monoclinic TlLa2IO8 (C2/m, no. 12) was studied in r2SCAN shifted to the HSE06 gap, where its photon energy at which the direct absorption coefficient reaches 1 μm⁻¹ equals 4.12 eV, its theoretical absorption onset energy minus bandgap equals 1.00 eV, its photon energy at which the direct absorption coefficient reaches 10 μm⁻¹ equals 4.58 eV, its α_dir(589 nm) equals 0.00 per μm and its η_max of an ideal 0.5 μm thick solar cell (direct transitions only) equals 0.1 %.